At the r2SCAN+D4 level, CuIrTe$_{2}$ (P$\bar{3}$m1) shows a calculated density of 10.45 g/cc and a density of states at the Fermi level of 0.187 per eV per atom.
At the r²SCAN level, IrAlSi (F-43m) shows a calculated density of 8.64 g/cc, a cohesive energy per atom of 5.80 eV/atom and a density of states at the Fermi level of 0.52 per eV per atom.
At the r2SCAN+rVV10 level, Zr$_{2}$Se$_{3}$Br (P$\bar{3}$m1) shows a calculated density of 5.43 g/cc, an energy relative to the most stable decomposition products of 55 meV per atom, a cohesive energy per atom of 5.12 eV/atom and a density of states at the Fermi level of 0.43 per eV per atom.
At the r²SCAN level, ThRuBN (P4/nmm) shows a calculated density of 10.82 g/cc, an energy relative to the most stable decomposition products of 49 meV per atom, a cohesive energy per atom of 6.87 eV/atom and a density of states at the Fermi level of 0.43 per eV per atom.
At the r²SCAN level, MgIrIn2 (Fm-3m) shows a calculated density of 10.22 g/cc, a cohesive energy per atom of 3.55 eV/atom and a density of states at the Fermi level of 0.32 per eV per atom.
At the r2SCAN+rVV10 level, K$_{2}$CuNbSe$_{4}$ (Fddd) shows a calculated density of 4.02 g/cc, an energy relative to the most stable decomposition products of -5 meV per atom and a cohesive energy per atom of 4.03 eV/atom.
At the r2SCAN+U level, AgNiF4 (C2/m) shows a calculated density of 5.17 g/cc.
According to r²SCAN, Gd$_{4}$CON$_{2}$ (R$\bar{3}$m) has a calculated density of 9.00 g/cc, an energy relative to the most stable decomposition products of 49 meV per atom, a cohesive energy per atom of 6.27 eV/atom and a density of states at the Fermi level of 0.15 per eV per atom.
At the r²SCAN level, KN2 (I4/mmm) shows a calculated density of 2.01 g/cc, a cohesive energy per atom of 3.68 eV/atom and a density of states at the Fermi level of 0.557 per eV per atom.
According to r²SCAN, Ni$_{3}$Pd$_{3}$In$_{2}$Si (P$\bar{6}$2m) has a calculated density of 9.46 g/cc, an energy relative to the most stable decomposition products of 129 meV per atom, a cohesive energy per atom of 4.36 eV/atom and a density of states at the Fermi level of 0.42 per eV per atom.
At the r²SCAN level, AlPN$_{2}$ (Cc) shows a calculated density of 2.75 g/cc, an energy relative to the most stable decomposition products of 116 meV per atom and a cohesive energy per atom of 5.01 eV/atom.
According to r2SCAN+rVV10, Na4PbSb2 (R-3m) has a calculated density of 4.53 g/cc, an energy relative to the most stable decomposition products of 4 meV per atom and a cohesive energy per atom of 2.33 eV/atom.
According to r²SCAN, LiAsO$_{2}$ (P2$_{1}$) has a calculated density of 3.37 g/cc, an energy relative to the most stable decomposition products of 95 meV per atom and a cohesive energy per atom of 4.18 eV/atom.
At the r2SCAN+rVV10 level, KBrCl$_{4}$ (I4/mcm) shows a calculated density of 2.50 g/cc, an energy relative to the most stable decomposition products of 61 meV per atom and a cohesive energy per atom of 2.12 eV/atom.
At the r²SCAN level, α-Ga$_{2}$O$_{3}$ shows a calculated density of 6.46 g/cc, an energy relative to the most stable decomposition products of 18 meV per atom and a cohesive energy per atom of 4.91 eV/atom. Experimentally, Ga2O3 (R-3c) has a density of 6.44 g/cm³ (α, X-ray density). Experimentally, Ga2O3 (C2/m) has a cohesive energy of 4.94 eV per atom (heats of formation).
At the GGA-PBE level, fcc TbH$_{3}$ shows a calculated density of 7.67 g/cc, an energy relative to the most stable decomposition products of 64 meV per atom and a density of states at the Fermi level of 0.08 per eV per atom. In the lab, TbH3 (hexagonal, P-3c1) shows a density of 6.81 g/cm³.
According to r²SCAN, Rb$_{2}$InCrBr$_{6}$ (P$\bar{1}$) has a calculated density of 4.04 g/cc, an energy relative to the most stable decomposition products of 29 meV per atom and a cohesive energy per atom of 2.93 eV/atom.
According to r2SCAN+rVV10, AgBiSe$_{2}$ (I4$_{1}$/amd) has a calculated density of 8.03 g/cc, an energy relative to the most stable decomposition products of 46 meV per atom and a cohesive energy per atom of 3.06 eV/atom. When AgBiSe2 (P-3m1) is measured, the density is 7.95 g/cm³ (300 K, X-ray density).
According to r²SCAN, CsLiCdS$_{2}$ (I$\bar{4}$m2) has a calculated density of 4.05 g/cc and an energy relative to the most stable decomposition products of -35 meV per atom.
According to GGA-PBEsol, TiRu$_{2}$Ta (P4/mmm) has a calculated density of 12.06 g/cc, an average nearest-neighbour interatomic distance of 2.681 angstrom, a lattice parameter along the a axis of 4.369 angstrom, a c lattice constant of 3.109 angstrom and a mean Ta-site bond distance (CN = 8) of 2.681 angstrom.
According to r²SCAN, TiNbAs (Pnma) has a calculated density of 7.16 g/cc, an energy relative to the most stable decomposition products of -16 meV per atom, a cohesive energy per atom of 5.47 eV/atom and a density of states at the Fermi level of 0.49 per eV per atom.
At the r²SCAN level, TlBI4 (I41/amd) shows a calculated density of 4.72 g/cc, an energy relative to the most stable decomposition products of 49 meV per atom and a cohesive energy per atom of 2.49 eV/atom.
At the r²SCAN level, Bi$_{2}$MgHgS$_{5}$ (C2/m) shows a calculated density of 6.11 g/cc, an energy relative to the most stable decomposition products of 36 meV per atom and a cohesive energy per atom of 3.03 eV/atom.
At the GGA-PBE level, magnesite (MgCO$_{3}$) (R$\bar{3}$c) shows a calculated density of 2.90 g/cc, an energy relative to the most stable decomposition products of -99 meV per atom and a cohesive energy per atom of 5.78 eV/atom. Experimentally, it has a density of 2958 kg/m³, or 2.958 g/cm³ (293 K) and a cohesive energy of 5.648 eV per atom.
At the BEEF-vdW level, Ba2AgPS (P63/mmc) shows a calculated density of 4.99 g/cc.
According to r²SCAN, TlLuSi$_{2}$O$_{7}$ (C2) has a calculated density of 6.50 g/cc, an energy relative to the most stable decomposition products of 11 meV per atom and a cohesive energy per atom of 5.97 eV/atom.
According to r²SCAN, Zr$_{4}$RhPd (I422) has a calculated density of 7.97 g/cc, an energy relative to the most stable decomposition products of 16 meV per atom, a cohesive energy per atom of 5.91 eV/atom and a density of states at the Fermi level of 1.17 per eV per atom.
At the r2SCAN+rVV10 level, alpha-GeSe (Pnma) shows a calculated density of 5.32 g/cc and a cohesive energy per atom of 3.59 eV/atom. Experiment gives GeSe (Pnma) a density of 5.529 g/cm³ (orthorhombic) and a cohesive energy of 642 kJ/mol (heats of formation).
At the r²SCAN level, CsRbSr$_{2}$Br$_{6}$ (Immm) shows a calculated density of 3.59 g/cc, an energy relative to the most stable decomposition products of 14 meV per atom and a cohesive energy per atom of 3.57 eV/atom.
According to r²SCAN, YCo$_{3}$Pt$_{2}$ (P6/mmm) has a calculated density of 11.61 g/cc, a cohesive energy per atom of 5.34 eV/atom and a density of states at the Fermi level of 0.933 per eV per atom.
According to r²SCAN, PbCuScS$_{3}$ (P2$_{1}$/m) has a calculated density of 5.48 g/cc, an energy relative to the most stable decomposition products of 12 meV per atom and a cohesive energy per atom of 4.47 eV/atom.
At the r²SCAN level, hexagonal KLiSO$_{4}$ shows a calculated density of 2.40 g/cc, an energy relative to the most stable decomposition products of -7 meV per atom and a cohesive energy per atom of 4.44 eV/atom. As measured, KLiSO4 (P63) has a density of 2.393 g/cm³.